formula	symmetry	system	theory	difference in total cell magnetic moment (with minus without one interstitial He atom) [μB]
Y3Pd2Si3	Cmcm	interstitial He	r²SCAN	0.00